Computed values

AgAu6Sc7O14 [P-1] / r²SCAN / unit cell volume 386.1 Å³ / number of atoms in the cell 28
In3Se [Imm2] / PET-OMAD-S (machine-learned potential) / unit cell volume (Z = 2) 207.1 Å³
triclinic Tl2Cu2AuBr6 [P-1] / r2SCAN+rVV10 / unit cell volume (Z = 1) 298.9 Å³
NaCl-type BaSe / r²SCAN / unit cell volume 293.6 Å³ / number of formula units Z 4
monoclinic ordered Zr0.25Ti0.75Si [Pm] / GGA-PBE / unit cell volume (8 atoms) 125.5 Å³ / volume per atom 15.68 Å³
orthorhombic Ga2AlSb2As [Imm2] / PET-OMat-S (machine-learned potential) / unit cell volume (12 atoms) 333.2 Å³
monoclinic HfSnS3O [Cm] / r²SCAN / unit cell volume 500.7 Å³ / number of formula units Z 4 / volume per atom 20.86 Å³
triclinic GaPO2Se2 [P1] / GGA-PBEsol / unit cell volume 125.0 Å³ / number of atoms in the cell 6